{"formula": "bixbyite In2O3", "case": "F_O–Ge_In", "xc": "HSE06", "remark": "shallow levels aren't counted", "only stable charge [e]": 2}
{"formula": "Ge", "case": "Al_Ge–As_Ge", "xc": "HSE06", "remark": "shallow levels aren't counted", "only stable charge [e]": 0}